Within r²SCAN, Sc3Ni2Ge4 (C2/m) is found to have an energy above hull of 0.0 meV/atom, a cohesive energy of 4.87 eV/atom, a states at Fermi level of 0.37 per eV per atom, an unenhanced Sommerfeld coefficient of 7.92 mJ/(mol K²) and a density of 6.07 g/cm³.

Within r2SCAN+rVV10, Sr4Bi11 (P-1) is found to have an energy above hull of 107 meV/atom, a cohesive energy of 2.86 eV/atom, a states at Fermi level of 0.47 per eV per atom, an unenhanced Sommerfeld coefficient of 16.5 mJ/(mol K²), a density of 8.74 g/cm³ and a formation energy with spin-orbit coupling of -0.476 eV/atom.

AlCr2S4 (Fd-3m) was studied in r²SCAN, where its energy above hull equals 28 meV/atom, its cohesive energy equals 4.27 eV/atom, its states at Fermi level equals 0.42 per eV per atom, its unenhanced Sommerfeld coefficient equals 6.93 mJ/(mol K²) and its density equals 3.40 g/cm³.

Within r2SCAN+rVV10, Sc5PTe5 (C2/m) is found to have an energy above hull of 57 meV/atom, a cohesive energy of 4.84 eV/atom, a states at Fermi level of 0.45 per eV per atom, an unenhanced Sommerfeld coefficient of 11.8 mJ/(mol K²), a density of 5.26 g/cm³ and a formation energy with spin-orbit coupling of -1.457 eV/atom.

Within r²SCAN, VPt12Sn3 (P4/mmm) is found to have an energy above hull of 4 meV/atom, a cohesive energy of 5.59 eV/atom, a states at Fermi level of 0.38 per eV per atom, an unenhanced Sommerfeld coefficient of 14.4 mJ/(mol K²), a density of 17.89 g/cm³ and a formation energy with spin-orbit coupling of -0.387 eV/atom.

Ho2CoIn8 (P4/mmm) was studied in r²SCAN, where its energy above hull equals 0.0 meV/atom, its states at Fermi level equals 0.37 per eV per atom, its unenhanced Sommerfeld coefficient equals 9.6 mJ/(mol K²), its density equals 8.72 g/cm³ and its net moment without 4f moments equals 0.00 μB per formula unit.

Within r²SCAN, BaMg3Rh2 (P6/mmm) is found to have an energy above hull of 115 meV/atom, a cohesive energy of 3.28 eV/atom, a states at Fermi level of 0.40 per eV per atom, an unenhanced Sommerfeld coefficient of 5.64 mJ/(mol K²) and a density of 5.22 g/cm³.

Zr5VRu4 (P4/mmm) was studied in r²SCAN, where its energy above hull equals 0.0 meV/atom, its cohesive energy equals 6.42 eV/atom, its states at Fermi level equals 0.31 per eV per atom, its unenhanced Sommerfeld coefficient equals 7.3 mJ/(mol K²) and its density equals 8.55 g/cm³.

Ba2MnPt4Sb3 (P-4m2) was studied in r²SCAN, where its energy above hull equals 62 meV/atom, its cohesive energy equals 4.63 eV/atom, its states at Fermi level equals 0.43 per eV per atom, its unenhanced Sommerfeld coefficient equals 10.0 mJ/(mol K²), its density equals 10.38 g/cm³ and its formation energy with spin-orbit coupling equals -0.835 eV/atom.

Gd3MgPdCd2Ga2 (Amm2) was studied in r²SCAN, where its energy above hull equals 0.0 meV/atom, its cohesive energy equals 3.46 eV/atom, its states at Fermi level equals 0.51 per eV per atom, its unenhanced Sommerfeld coefficient equals 10.71 mJ/(mol K²) and its density equals 7.95 g/cm³.

Ca2BiSb2 (Immm) was studied in r2SCAN+rVV10, where its energy above hull equals 43 meV/atom, its cohesive energy equals 3.34 eV/atom, its states at Fermi level equals 0.44 per eV per atom, its unenhanced Sommerfeld coefficient equals 5.15 mJ/(mol K²), its density equals 5.90 g/cm³ and its formation energy with spin-orbit coupling equals -0.830 eV/atom.

Ag4SnP10 (R3m) was studied in r²SCAN, where its energy above hull equals 5 meV/atom, its cohesive energy equals 3.31 eV/atom, its states at Fermi level equals 0.018 per eV per atom, its unenhanced Sommerfeld coefficient equals 0.6 mJ/(mol K²), its density equals 4.71 g/cm³ and its formation energy with spin-orbit coupling equals -0.074 eV/atom.

AgPdTeO6 (P-31c) was studied in r²SCAN, where its energy above hull equals 4 meV/atom, its cohesive energy equals 3.56 eV/atom, its states at Fermi level equals 0.32 per eV per atom, its unenhanced Sommerfeld coefficient equals 6.66 mJ/(mol K²), its density equals 6.60 g/cm³ and its formation energy with spin-orbit coupling equals -0.633 eV/atom.

Fe5CoGe6 (P2/m) was studied in r²SCAN, where its energy above hull equals 77 meV/atom, its cohesive energy equals 4.27 eV/atom, its states at Fermi level equals 0.46 per eV per atom, its unenhanced Sommerfeld coefficient equals 13.0 mJ/(mol K²) and its density equals 7.40 g/cm³.

Within r²SCAN, Na3AmTa4O12 (Amm2) is found to have an energy above hull of 0.0 meV/atom, a cohesive energy of 6.51 eV/atom, a states at Fermi level of 0.16 per eV per atom, an unenhanced Sommerfeld coefficient of 7.8 mJ/(mol K²), a density of 8.39 g/cm³ and a formation energy with spin-orbit coupling of -2.930 eV/atom.

Within r²SCAN, RbCoNbS3 (P21/m) is found to have an energy above hull of 30 meV/atom, a cohesive energy of 4.60 eV/atom, a states at Fermi level of 0.08 per eV per atom, an unenhanced Sommerfeld coefficient of 1.14 mJ/(mol K²) and a density of 4.25 g/cm³.

Within r²SCAN, Na2U2VS6 (C2/m) is found to have an energy above hull of 50 meV/atom, a cohesive energy of 4.87 eV/atom, a states at Fermi level of 0.18 per eV per atom, an unenhanced Sommerfeld coefficient of 4.6 mJ/(mol K²), a density of 4.90 g/cm³ and a formation energy with spin-orbit coupling of -1.645 eV/atom.

Within r²SCAN, CaNiRhGa2 (I-4m2) is found to have an energy above hull of 30 meV/atom, a cohesive energy of 4.18 eV/atom, a states at Fermi level of 0.40 per eV per atom, an unenhanced Sommerfeld coefficient of 4.70 mJ/(mol K²) and a density of 6.55 g/cm³.

Within r²SCAN, TiMo8 (C2/m) is found to have an energy above hull of 0.0 meV/atom, a cohesive energy of 5.61 eV/atom, a states at Fermi level of 0.53 per eV per atom, an unenhanced Sommerfeld coefficient of 11.16 mJ/(mol K²) and a density of 9.63 g/cm³.

VW4Al (C2/m) was studied in r²SCAN, where its energy above hull equals 43 meV/atom, its cohesive energy equals 6.77 eV/atom, its states at Fermi level equals 0.42 per eV per atom, its unenhanced Sommerfeld coefficient equals 6.00 mJ/(mol K²), its density equals 14.71 g/cm³ and its formation energy with spin-orbit coupling equals -0.070 eV/atom.

La5BiTe5 (C2/m) was studied in r2SCAN+rVV10, where its energy above hull equals 30 meV/atom, its cohesive energy equals 5.03 eV/atom, its states at Fermi level equals 0.38 per eV per atom, its unenhanced Sommerfeld coefficient equals 9.8 mJ/(mol K²), its density equals 6.29 g/cm³ and its formation energy with spin-orbit coupling equals -1.735 eV/atom.

Within r²SCAN, Ru2ZnSi (Cmcm) is found to have an energy above hull of 32 meV/atom, a cohesive energy of 5.06 eV/atom, a states at Fermi level of 0.82 per eV per atom, an unenhanced Sommerfeld coefficient of 7.76 mJ/(mol K²) and a density of 9.57 g/cm³.

Sc2Al3Si2 (C2/m) was studied in r²SCAN, where its energy above hull equals 0.0 meV/atom, its cohesive energy equals 4.56 eV/atom, its states at Fermi level equals 0.28 per eV per atom, its unenhanced Sommerfeld coefficient equals 4.69 mJ/(mol K²) and its density equals 3.18 g/cm³.

Within r²SCAN, Nb4ZnSnC2 (P-6m2) is found to have an energy above hull of 57 meV/atom, a cohesive energy of 6.15 eV/atom, a states at Fermi level of 0.52 per eV per atom, an unenhanced Sommerfeld coefficient of 9.76 mJ/(mol K²), a density of 7.92 g/cm³ and a formation energy with spin-orbit coupling of -0.443 eV/atom.